Computed values

LaIrO3 (space group Pnma), (100) surface, ending in 2 O over La, from the bulk band edges | r2SCAN meta-GGA | surface ionisation energy: 3.86 eV
Cu2MgO4 (space group I41/a), at 300 K | r2SCAN meta-GGA | lattice thermal conductivity: 6.1 W/mK | lattice thermal conductivity κl in the absence of isotopic disorder: 6.2 W/mK | lattice thermal conductivity at a grain size of 100 nm: 4.6 W/mK | thermal diffusivity due to phonons: 1.9 mm²/s | isochoric heat capacity Cv: 3.21 MJ/(m³ K) | specific-heat-weighted anharmonic phonon linewidth in percent of frequency: 2.2
CuGaOS (space group P21/c), H_i | HSE06 hybrid DFT | trap level Et − Ev (+/−): 0.78 eV | trap depth Ec − Et (+/−): 0.55 eV
NiAgCu2 (space group P2/m), -1% biaxial strain in the (100) plane | HSE12s | average DOS within approximately ±0.2 eV of the Fermi level: 0.280 states/eV per atom | average vF: 9.235 10⁵ m/s
C17H16N2 (space group I41) | r2SCAN+rVV10 | calculated min. direct gap: 3.41 eV
ScNi4Ir (space group F-43m) | r2SCAN + spin-orbit coupling | spin part of the magnetisation: 0.37 T
InGaS3 (space group P61), Hf substituting for In, 1 in 6 | TASK | M_tot per cell: 1 μ_B | largest single-site spin moment (m_max): 0.400 μ_B
rhombohedral perovskite BiAlO3, H_i, in the growth that favours it most | r2SCAN with HSE06 band edges | defect formation energy at the valence band maximum (q = +1): -1.10 eV | defect formation energy at the valence band maximum (q = -1): 6.55 eV
Mg2Si2PSbAs2 (space group C2), +3% biaxial strain in the (001) plane, other dimensions held | r2SCAN meta-GGA | wavenumber of the lowest-lying optical phonon at the Brillouin zone centre (negative if imaginary): 85.28 cm⁻¹
Li8Ge (space group I4/mmm) | HSE12s | average DOS within approximately ±0.2 eV of the Fermi level: 0.271 states/eV per atom
CsKBeH4 (space group Cmcm) | r2SCAN meta-GGA | effective hole mass parallel to a: 0.83 m_0 | mh* (∥ c): 1.8 m_0 | mh* along b: 5.1 m_0
Mg3Ga9Al2 (space group Immm) | r2SCAN meta-GGA | compression modulus: 62 GPa
TaNb5S6 (space group P-31m), +3% biaxial strain in the (0001) plane | HISS | wavenumber of the lowest-lying optical phonon at the Brillouin zone centre (negative if imaginary): 33.73 cm⁻¹
Hf4Pt4AlInSb2 (space group I-4) | HSE06 hybrid DFT | formation energy from the elements: -1.17 eV atom⁻¹
Hf2Se3S (space group P-3m1), holes | HSE06 + spin-orbit coupling | (PF/τ)_max (300 K): 9.0 ×10¹⁰ W/(m K² s) | (PF/τ)_max (600 K): 24 ×10¹⁰ W/(m K² s) | (PF/τ)_max (900 K): 39 ×10¹⁰ W/(m K² s)
AcS (space group Fm-3m) | r2SCAN+rVV10 | calculated band-gap energy (incl. SOC): 0.00 eV
La3Rh4In4 (space group Immm) | r2SCAN meta-GGA (remark: elastically unstable) | second-order elastic constant C44: -1.0 GPa | second-order elastic constant C55: 3.5 GPa | second-order elastic constant C66: 53.5 GPa
Cu3VSe4 (space group P-43m) | r2SCAN meta-GGA | mean Bader effective charge QB of Cu: 0.39 e | mean Bader effective charge QB of V: 1.36 e | mean Bader effective charge QB of Se: -0.63 e
RbSc(SO4)2 (space group P-3m1) | r2SCAN meta-GGA (remark: has imaginary modes; without LO-TO splitting) | highest-frequency Γ mode without LO–TO splitting: 1297 cm⁻¹
LaAuO2 (space group R-3m), +1% biaxial strain in the (0001) plane | N12 | strain energy Es: 1.613 meV/atom | average in-plane stress (tensile positive): 1.605 GPa
Sc2Pd4GeSi (space group Amm2) | r2SCAN meta-GGA | plasma energy ħω_p: 3.78 eV | rms band velocity at the Fermi level: 4.71 ×10⁵ m/s | product of resistivity and mean free path: 18.2 ×10⁻¹⁶ Ω m² | ħω_p,min: 2.72 eV | maximum Drude plasma frequency: 5.18 eV | resistivity scaling figure of merit ρλ for the best axis: 10.5 ×10⁻¹⁶ Ω m²
ScHf2Pt3 (space group P4/mmm) | TM | average DOS within approximately ±0.2 eV of the Fermi level: 0.785 states/eV per atom
Mg2PSb3 (space group Cmc21) | MACE-MPA-0 (machine-learned potential) | formation energy from the elements: -0.03 eV atom⁻¹
Sr2Pb2DyCu3O8 (space group P4/mmm) | r2SCAN meta-GGA (remark: has imaginary modes; without LO-TO splitting) | highest-frequency Γ mode without LO–TO splitting: 644 cm⁻¹
LaYCo2CSi2 (space group Cm) | DFT (PBEsol) | formation energy from the elements: -0.68 eV atom⁻¹
MgMnSe2 (space group P4/mmm), 1 + 1 superlattice | AM05 (remark: not the ground state) | average DOS within approximately ±0.4 eV of the Fermi level: 0.201 states/eV per atom | spin polarisation of the electronic states near the Fermi level: -31.58 % | largest single-site spin moment (m_max): 4.461 μ_B
C7H6BrN3O (space group P-1) | r2SCAN+rVV10 shifted to the HSE06 gap | threshold energy for direct absorption of 1 per micrometer: 3.91 eV | calculated blueshift of the absorption onset from the bandgap: 0.06 eV | threshold energy for direct absorption of 10 per micrometer: 4.01 eV | direct absorption coefficient at 589 nm: 0.00 per μm | ideal solar cell efficiency η (thickness L = 0.5 μm, direct absorption): 0.1 %
Ga8NP7 (space group P-4m2) | DFT (PBEsol) | wavenumber of the lowest-lying optical phonon at the Brillouin zone centre (negative if imaginary): 90.97 cm⁻¹ | mean κ_lat (T = 300 K): 56.39 W/mK | lattice thermal conductivity perpendicular to the c axis at 300 K: 56.21 W/mK | c-axis lattice thermal conductivity at 300 K: 56.75 W/mK | orientation-averaged phonon thermal conductivity at 300 K for isotopically pure material: 59.54 W/mK
LaCuO3 (space group Pbcm) | r2SCAN meta-GGA | electron mass parallel to the c-axis: 1.4 m_0 | electron effective mass along [100]: 4.4 m_0 | electron effective mass me* along the b direction: 9.4 m_0
β-CsPbBr3 | r2SCAN shifted to the HSE06 gap + spin-orbit coupling | refractive index in the long-wavelength limit: 2.13 | high-frequency relative permittivity: 4.55 | n(589 nm): 2.38 | optical anisotropy Δn in the long-wavelength limit: 0.069 | birefringence at a wavelength of 589 nm: 0.145 | threshold energy for direct absorption of 1 per micrometer: 1.46 eV
SrBi2O6 (space group P-31m) | optB88-vdW | formation energy from the elements: -1.54 eV atom⁻¹
SrErCuS3 (space group Cmcm), holes | HSE06 hybrid DFT | Seebeck coefficient (1e+18 cm⁻³ doping, 900 K): 715 uV/K | Seebeck coefficient (1e+19 cm⁻³ doping, 900 K): 517 uV/K | Seebeck coefficient (1e+20 cm⁻³ doping, 900 K): 322 uV/K | Seebeck coefficient (1e+21 cm⁻³ doping, 900 K): 144 uV/K